Computed values

r2SCAN with spin–orbit coupling predicts that electrons in the conduction band of tetragonal SrB2C2 (I4/mcm, #140) (remark: The undoped crystal's own electrons and holes change the coefficient by 10 μV/K or more up to 10¹⁸ per cm³ at 600 K and up to 10¹⁹ at 900 K, and the second set's often at heavier doping and lower temperature too. Those values, of which some even have their sign reversed, hang on the gap, and on giving electrons and holes the same relaxation time. r2SCAN usually makes a gap too narrow. HSE06 gives these bands a gap of 0.85 eV) has a highest power factor normalised by the relaxation time at 300 K of 6.8 ×10¹⁰ W/(m K² s), a highest power factor normalised by the relaxation time at 600 K of 26 ×10¹⁰ W/(m K² s) and a highest power factor normalised by the relaxation time at 900 K of 59 ×10¹⁰ W/(m K² s). HSE06 with spin–orbit coupling gives electrons in the conduction band of trigonal BaZrTeO6 (P-31c, #163) a max. power factor/τ (Seebeck magnitude ≥ 100 μV/K, T = 300 K) of 6.0 ×10¹⁰ W/(m K² s). HSE06 with spin–orbit coupling predicts that hole transport in hexagonal CdSe (P6_3mc, #186) has a highest power factor normalised by the relaxation time at 300 K of 5.9 ×10¹⁰ W/(m K² s) and a highest power factor normalised by the relaxation time at 600 K of 13 ×10¹⁰ W/(m K² s). r2SCAN with spin–orbit coupling predicts that hole transport in orthorhombic ThSe2 (Pnma, #62) (remark: The undoped crystal's own electrons and holes change the coefficient by 10 μV/K or more up to 10¹⁸ per cm³ at 900 K, and the second set's often at heavier doping and lower temperature too. Those values hang on the gap, and on giving electrons and holes the same relaxation time. r2SCAN usually makes a gap too narrow. HSE06 gives these bands a gap of 1.03 eV) has a max. power factor/τ (Seebeck magnitude ≥ 100 μV/K, T = 300 K) of 6.5 ×10¹⁰ W/(m K² s). r2SCAN with spin–orbit coupling gives electrons in BaCaAs2 (P-6m2) (remark: The undoped crystal's own electrons and holes change the coefficient by 10 μV/K or more up to 10¹⁸ per cm³ at 300 K, up to 10¹⁹ at 600 K and up to 10¹⁹ at 900 K, and the second set's often at heavier doping and lower temperature too. Those values hang on the gap, and on giving electrons and holes the same relaxation time. r2SCAN usually makes a gap too narrow. HSE06 gives these bands a gap of 0.44 eV) a highest power factor normalised by the relaxation time at 300 K of 4.3 ×10¹⁰ W/(m K² s), a highest power factor normalised by the relaxation time at 600 K of 17 ×10¹⁰ W/(m K² s) and a highest power factor normalised by the relaxation time at 900 K of 38 ×10¹⁰ W/(m K² s). HSE06 with spin–orbit coupling predicts that electrons in the conduction band of orthorhombic LiCaSb (Pnma, #62) has a highest power factor normalised by the relaxation time at 300 K of 14 ×10¹⁰ W/(m K² s), a highest power factor normalised by the relaxation time at 600 K of 34 ×10¹⁰ W/(m K² s) and a highest power factor normalised by the relaxation time at 900 K of 57 ×10¹⁰ W/(m K² s). HSE06 with spin–orbit coupling predicts that electrons in the conduction band of cubic Ca4P2Se (Fd-3m, #227) has a highest power factor normalised by the relaxation time at 300 K of 2.6 ×10¹⁰ W/(m K² s), a highest power factor normalised by the relaxation time at 600 K of 7.1 ×10¹⁰ W/(m K² s) and a highest power factor normalised by the relaxation time at 900 K of 13 ×10¹⁰ W/(m K² s). HSE06 with spin–orbit coupling gives hole transport in calcite (CaCO3) a highest power factor normalised by the relaxation time at 300 K of 24 ×10¹⁰ W/(m K² s), a highest power factor normalised by the relaxation time at 600 K of 34 ×10¹⁰ W/(m K² s) and a highest power factor normalised by the relaxation time at 900 K of 34 ×10¹⁰ W/(m K² s).